Task: estimate the r²SCAN result for PtCuZnAl (F-43m).
Answer: modulus of rigidity 36.3 GPa, E-modulus 102 GPa, Poisson's ratio 0.40, mass per unit volume 10.7 g/cm3, bulk modulus 169 GPa and universal anisotropy index A^U 14

Q: What does r2SCAN+rVV10 give for TiGeO4 (P-421m)?
A: The V/N is 9.8 Å^3/atom.

Task: estimate the r2SCAN+rVV10 result for BrCl3F4 (P-1).
Answer: shortest Br–F distance 1.73 angstrom and shortest Cl–Cl distance 2.00 angstrom

Q: What does r²SCAN give for PtGe3 (Cmcm)?
A: The V/N is 18.3 Å^3/atom.

Q: What does HSE give for Cs2K7Ti4HF26 (Cm)?
A: The computed minimum direct band gap is 4.91 eV.

Q: What does r2SCAN+rVV10 give for RuBr4F6 (P21/c)?
A: The shortest Ru–F distance is 1.85 angstrom and the shortest Br–Br distance is 2.26 angstrom.

Q: What does AMSET without the carriers' screening of phonons (r2SCAN's bands fitted to HSE06's, with spin-orbit coupling) give for chalcopyrite silver aluminum telluride (temperature: 600, bands: hse06, carriers: holes, doping: 19)?
A: The AMSET-calculated hole mobility μh at 600 K is 39 cm²/(V s), the AMSET-calculated p-type mobility at 600 K along the axis with the second-highest mobility is 36 cm²/(V s), the fraction of hole scattering due to polar phonons in the pure crystal at 600 K is 93 %, the hole POP scattering rate at 600 K (undoped crystal) is 72.4 per ps, the hole drift mobility μ computed using AMSET at a carrier density of 10¹⁹ cm⁻³ and 600 K is 28 cm²/(V s) and the p-type conductivity at p = 10¹⁹ cm⁻³ and 600 K (AMSET) is 45 S/cm.

Task: estimate the HSE result for CsIBr6 (C2/m) (remark: doubtful: it relaxed to a cell whose proportions differ from the given one's by over 8%).
Answer: V/N 44.7 Å^3/atom